Computed values

Calculations on monoclinic ScYSe₃ (P2₁/m, monoclinic) with TASK yield a CBM effective mass of 1.17 m0.

Calculations on monoclinic Bi₄MnS₇ (C2/m, monoclinic) with HSE06 hybrid DFT yield a calculated band gap Eg of 1.5 eV.

With WC, we obtain for monoclinic MgFe₂O₃ (C2/m, monoclinic) (remark: not the ground state) a net spin moment of 0.0 μB/atom.

With r2SCAN+U shifted to the HSE06 gap, we obtain for rhombohedral NaNiP₃O₉ (R3, rhombohedral) a direct optical absorption onset E_onset at 1 μm⁻¹ of 6.25 eV, a calculated optical absorption onset relative to Eg of 0.04 eV, a direct optical absorption onset E_onset at 10 μm⁻¹ of 7.32 eV, an absorption coefficient at 589 nm from direct transitions of 0.00 per μm and an ideal solar cell efficiency for a 0.5 μm thick absorber with direct absorption only of 0.0 %.